{"formula": "orthorhombic FeGaO₃", "xc": "r²SCAN+U", "enthalpy of formation [eV per atom]": -1.93}
{"formula": "SiSeS", "sg": "Pccm", "xc": "r²SCAN+D3(BJ)", "enthalpy of formation [eV per atom]": -0.65}
{"formula": "Ti₄NiGe₃", "sg": "I4/mcm", "xc": "DFT (r2SCAN)", "enthalpy of formation [eV per atom]": -0.64}
{"formula": "BiMgVO₅", "sg": "P2₁/c", "xc": "DFT (r2SCAN)", "enthalpy of formation [eV per atom]": -2.36}
{"formula": "ordered Cs₁.₅Na₁.₅P", "sg": "P3m1", "xc": "SG4", "enthalpy of formation [eV per atom]": -0.18}
{"formula": "Ca₂Rh₃PtSi₄", "sg": "P-4m2", "xc": "DFT (r2SCAN)", "enthalpy of formation [eV per atom]": -0.95}
{"formula": "ordered Hf₀.₂₅Zr₀.₇₅", "sg": "Pmm2", "xc": "SOGGA", "enthalpy of formation [eV per atom]": 0.00}
{"formula": "ordered Zr₀.₈Ti₀.₂N", "sg": "R-3m", "xc": "rMS-RPBEl", "enthalpy of formation [eV per atom]": -1.61}
{"formula": "IrRh4", "sg": "I4/m", "xc": "SevenNet-0 (machine-learned potential)", "enthalpy of formation [eV per atom]": 0.00}
{"formula": "CoSeO₃·H₂O", "sg": "P2₁/c", "xc": "r²SCAN+U+rVV10", "enthalpy of formation [eV per atom]": -1.09}
{"formula": "VCo₂PdN", "sg": "P4/mmm", "xc": "PET-OMat-S (machine-learned potential)", "enthalpy of formation [eV per atom]": -0.27}
{"formula": "ScPd₂Sb", "sg": "Fm-3m", "xc": "MACE-MPA-0 (machine-learned potential)", "enthalpy of formation [eV per atom]": -0.84}
{"formula": "EuPd₃", "sg": "Pm-3m", "xc": "DFT (r2SCAN)", "enthalpy of formation [eV per atom]": -0.57}
{"formula": "PbGe₂S₂Se", "sg": "Cmc2₁", "xc": "PET-MAD-S 1.6 (machine-learned potential)", "enthalpy of formation [eV per atom]": -0.34}
{"formula": "Fe₃NbV₂(PO₄)₆", "sg": "R3", "xc": "r²SCAN+U", "enthalpy of formation [eV per atom]": -2.40}
{"formula": "LaMgAl₄", "sg": "P6/mmm", "xc": "DFT (r2SCAN)", "enthalpy of formation [eV per atom]": -0.33}